DFT results

At the DFT-r2SCAN level, ThCr2Si2-type BaCu2S2 shows a frequency of the strongest IR mode of 146 1/cm, a highest infrared intensity among the vibrational modes of 970 km/mol, an infrared intensity sum of 1485 km/mol and a highest infrared-active longitudinal optical mode frequency of 232 1/cm.

According to r2SCAN+rVV10, CuMoTeO6 (#18) has a heat capacity per unit mass at constant volume and 298 K of 0.446 J/(g K).

According to DFT-r2SCAN, the neutral Vac_{Cl} defect (next to 3 Cd) in a sheet of MgCd2Cl6 (27 atoms/cell) has a computed largest spacing between adjacent energy levels near the Fermi level of 2.481 eV and a computed E_LUMO − E_HOMO of 0.843 eV.

According to DFT-HSE06, the BaMoO4 (001) surface (#12) (terminated by BaO2 (out of BaO3), with 2 O beneath, from the bulk band edges) has a surface ionisation energy of 7.37 eV.

According to DFT-r2SCAN, Rh5AgIn4 (#123) has a partial DOS of Rh 4d states at EF per eV and Rh atom of 0.48, a partial DOS of Ag 4d states at EF per eV and Ag atom of 0.11, a partial DOS of In 5s states at EF per eV and In atom of 0.011 and a partial DOS of In 5p states at EF per eV and In atom of 0.11.

At the DFT-PBEsol level, P2S2Se (#71) shows a volume per atom of 18.0 Å3/atom.

At the DFT-r2SCAN level, BaCuO2(O2) (#2) shows a K/μ of 2.77, a longitudinal wave velocity of 3.84 km s⁻¹, a transverse sound velocity of 1.89 km s⁻¹, a mean sound velocity vm of 2.13 km s⁻¹, a Debye temperature of 257 K and a κ_min of 0.70 W/m·K.

According to r2SCAN+rVV10, Bi4Sb3Te (#6) has a plasma frequency of 5.08 eV, a Fermi velocity vF (rms) of 8.28 ×10⁵ m/s, a ρλ of 17.4 ×10⁻¹⁶ Ω m², a minimum unscreened plasma frequency of 4.28 eV, a ħω_p (max) of 6.05 eV and a resistivity × MFP along the best axis of 12.6 ×10⁻¹⁶ Ω m².

At the DFT-r2SCAN level, SrLa2Ag6 (P6/mmm) shows a formation energy of -0.27 eV/atom.

At the DFT-r2SCAN level, AcAlRuO6 (#163) shows an effective mass of conduction electrons within the a–b plane of 4.9 m0 and an electron mass parallel to the c-axis of 4.9 m0.

At the r2SCAN+rVV10 level, Cs2HgSnS4 (#15) shows a density of 4.67 g/cm3 and an energy of cohesion of 3.20 eV/atom.

At the r2SCAN+rVV10 level, Ba2BiMgSe5 (#36) shows a plasma frequency of 1.41 eV, a Fermi velocity vF (rms) of 1.97 ×10⁵ m/s, a ρλ of 53.3 ×10⁻¹⁶ Ω m², a minimum unscreened plasma frequency of 0.96 eV, a ħω_p (max) of 1.81 eV and a resistivity × MFP along the best axis of 36.0 ×10⁻¹⁶ Ω m².